DFT results

With GGA-PBEsol, we obtain for orthorhombic CdHg2ZnO4 in Cmmm a conventional cell volume (16 atoms) of 209.2 Å³.
With GGA-PBEsol, we obtain for LaIrH6 in R-3m a cell volume V (hexagonal axes) of 215.2 Å³, a number of atoms in the cell of 24 and a volume per atom of 8.968 Å³.
With GGA-PBEsol, we obtain for orthorhombic Sr2V2O5 in Pmmm a cell volume V (Z = 1) of 110.7 Å³.
Calculations on CsCl2F in Pnma with r²SCAN yield a conventional cell volume of 453.0 Å³ and a number of formula units Z of 4.
With r2SCAN+rVV10, we obtain for monoclinic Y2VTe5 in C2/m a volume of the unit cell of 519.7 Å³ and a number of formula units Z of 2.
Calculations on BaSrGa2Ge2 in P4mm with GGA-PBEsol yield a unit cell volume of 158.9 Å³, a number of formula units Z of 1 and a volume per atom of 26.48 Å³.
With r²SCAN, we obtain for monoclinic NiRhPd in Cm a unit cell volume (12 atoms) of 159.4 Å³.
Calculations on rhombohedral PdPt2As2 in R-3m with MS1 yield a cell volume V (hexagonal axes) of 255.3 Å³ and a number of atoms in the cell of 15.